Calculated properties

At the HSE06 level, trigonal TiTaGaC (titanium tantalum gallium carbide) in P-3m1 ((0001) biaxial strain, ε = +1.5%) shows a computed electronic band gap of 0.00 eV.
At the r2SCAN level, Cu2SiTe4 in I-42m shows a heat of formation of -0.07 eV/atom.
According to r2SCAN, Ag2Ga5Al5 in C2/m has an ωp of 6.98 eV, a root mean square (RMS) electron velocity on the Fermi surface of 10.0 ×10⁵ m/s, an interconnect figure of merit ρλ of 10.9 ×10⁻¹⁶ Ω m², a minimum unscreened plasma frequency of 6.20 eV, an ωp,max of 7.72 eV and a ρλ product along the best axis of 9.05 ×10⁻¹⁶ Ω m².
According to r2SCAN+rVV10, tetragonal CsYSe4 (cesium yttrium selenide) in P4/nbm (temp. 600 K) has a κ-weighted median phonon group velocity for transport along the most conductive direction of 1.6 km s⁻¹ and a median phonon scattering time for heat-carrying modes in the direction of best heat conduction of 4.1 ps.
According to r2SCAN, monoclinic ordered Ba0.5Sr0.5Sn2 in P2/m has an average atomic basin volume of barium from Bader analysis of 30.0 Å³, an average atomic basin volume of strontium from Bader analysis of 22.3 Å³ and an average atomic basin volume of tin from Bader analysis of 38.7 Å³.
At the r2SCAN+rVV10 level, amorphous Ta$_{19}$Si$_{7.2}$Ti$_{3.9}$O$_{69.8}$ (remark: a learned potential made the glass) shows a harmonic specific heat at 100 K of 0.146 J/g·K, a harmonic specific heat at 150 K of 0.218 J/g·K, a harmonic specific heat at 200 K of 0.275 J/g·K, a harmonic specific heat at 250 K of 0.319 J/g·K, a harmonic specific heat at 300 K of 0.354 J/g·K and a harmonic specific heat at 400 K of 0.402 J/g·K.
According to r2SCAN, tetragonal ordered CuS0.5Te0.5 in I-42d has an electronic density of states near the Fermi level (within about 0.2 eV) of 0.678 states/eV per atom, a Voigt–Reuss–Hill shear modulus of 11.34 GPa, a Hill Young's modulus EH of 32.40 GPa, a second-order elastic constant C11 of 82.19 GPa, a second-order elastic constant C12 of 72.13 GPa and a second-order elastic constant C13 of 72.13 GPa.
According to DD-r2SCANH+SOC, tetragonal ordered Ta0.5Nb0.5CoSi in P-4m2 ((001) biaxial strain, ε = +1.5%) (remark: doubtful: the step to a band edge, which was taken from another method's bands, may not hold here) has a computed electronic band gap of 1.27 eV.
According to HSE06, monoclinic MgMo2O6 (magnesium molybdenum oxide) in P2_1/c has a computed minimum direct band gap of 1.07 eV, a computed fundamental gap including spin–orbit effects of 1.05 eV and a ρ_calc of 5.20 g/cm³.
According to r2SCAN, monoclinic Ca4Ni2CuC5 (calcium nickel copper carbide) in C2/m has an average atomic basin volume of calcium from Bader analysis of 13.9 Å³, an average atomic basin volume of nickel from Bader analysis of 19.7 Å³, an average atomic basin volume of copper from Bader analysis of 17.9 Å³ and an average atomic basin volume of carbon from Bader analysis of 15.3 Å³.
At the r2SCAN level, orthorhombic intermetallic Nb12RuSn3 in Pmmm shows an electric field gradient Vzz at Ru of -1.13 ×10²¹ V/m², an EFG asymmetry parameter η at the Ru site of 0.09, an absolute value of eQV_zz/h at the ruthenium nucleus of 12.6 MHz and a highest ν_NQR(Ru) of 3.77 MHz.
At the r2SCAN with HSE06 band edges level, Zn vacancy in Hg2ZnS3 in Cmc21 (in the growth that favours it most) (remark: further charges may be stable) shows a defect formation energy of the +4 charge state for EF at the valence band edge of -0.10 eV, a defect formation energy of the +3 charge state for EF at the valence band edge of 0.13 eV, a defect formation energy of the +2 charge state for EF at the valence band edge of 0.32 eV, a defect formation energy of the +1 charge state for EF at the valence band edge of 1.12 eV, a defect formation energy of the 0 charge state for EF at the valence band edge of 1.48 eV and a defect formation energy of the -1 charge state for EF at the valence band edge of 2.81 eV.
At the r2SCAN level, ZrAuAl2 in P4/mmm shows a Fermi-level density of states g(EF) in the presence of SOC of 0.38 per eV per atom.
At the r2SCAN level, monoclinic intermetallic Ca2MgAu2In3 in Cm shows a Ca-3d N(EF) per eV per Ca atom of 0.32, an Au-5d N(EF) per eV per Au atom of 0.047, an In-5s N(EF) per eV per In atom of 0.046 and an In-5p N(EF) per eV per In atom of 0.40.
At the r2SCAN level, marcasite-type ruthenium diphosphide in Pnnm shows a heat of formation of -0.69 eV/atom.
According to r2SCAN with HSE06 band edges, a B-site vacancy in tetragonal Ag2AlBS4 in I-4 (optimal growth conditions for forming the defect) (remark: further charges may be stable) has an E_form (EF at midgap) of 1.66 eV.
According to MS0, trigonal NbMoAlC (niobium molybdenum aluminum carbide) in P-3m1 has a mean atomic volume of 13.8 Å³ per atom.
According to PET-OMat-S (machine-learned potential), Ag2InGaTe4 in I-42m has a second-order elastic constant C44 of 20.09 GPa, a νH of 0.331, a longitudinal sound speed in the polycrystalline material of 3.159 km s⁻¹, a speed of sound (shear waves, polycrystal) of 1.586 km s⁻¹ and a ΘD (elastic) of 164.5 K.
According to r2SCAN and HSE06, monoclinic SrLaZnRuO6 in Pc has a total (electronic + ionic) dielectric constant of 25.6.
At the r2SCAN level, reidite (ZrSiO4) in I41/a shows a frequency of the strongest IR mode of 847 1/cm, an IIR of the strongest band of 2476 km/mol, a total IR intensity of 6468 km/mol and a highest polar longitudinal optical phonon frequency of 1023 1/cm.
At the HSE06 level, hexagonal KBaAs (potassium barium arsenide) in P6_3/mmc shows a computed electronic band gap of 1.15 eV.
According to r2SCAN+U shifted to the HSE06 gap, monoclinic Fe2Nb2O7 (iron niobium oxide) in C2/m has a computed offset of the absorption onset above the band gap of 0.21 eV, a threshold energy for direct absorption of 10 per micrometer of 4.18 eV, a direct absorption coefficient at 589 nm of 0.00 per μm and an ideal solar conversion efficiency of a 0.5 micron thick PV cell without phonon-assisted absorption of 7.7 %.
According to r2SCAN, orthorhombic BIT in Aea2 has an electron occupation of the 6s subshell per bismuth atom of 1.8, a centroid of the occupied Bi 6s PDOS (E_VBM = 0) of -8.20 eV, an electron occupation of the 6p subshell per bismuth atom of 1.3, a centroid of the occupied Bi 6p PDOS (E_VBM = 0) of -3.57 eV, an electron occupation of the 3d subshell per titanium atom of 2.0 and a centroid of the occupied Ti 3d PDOS (E_VBM = 0) of -3.19 eV.
At the r2SCAN level, SrAu3Al2 in Pnma shows an electric field gradient Vzz at Sr of 3.85 ×10²¹ V/m², an EFG asymmetry parameter η at the Sr site of 0.52, an absolute value of eQV_zz/h at the strontium nucleus of 28.4 MHz, a highest ν_NQR(Sr) of 4.62 MHz, an electric field gradient Vzz at Al of -1.10 ×10²¹ V/m² and an EFG asymmetry parameter η at the Al site of 0.82.